orthorhombic Rh3LaGeB in Cmcm, No. 63
functional: r2SCAN
volume of the unit cell: 409.4 Å³
number of atoms in the cell: 24
volume per atom: 17.06 Å³